Q: What does r2SCAN+rVV10 give for Cl$_8$H$_2$KNb in P$\bar{1}$?
A: The avg. Bader vol. (K) is 21.2 Å^3, the avg. Bader vol. (Nb) is 10.7 Å^3, the avg. Bader vol. (H) is 3.8 Å^3 and the avg. Bader vol. (Cl) is 30.8 Å^3.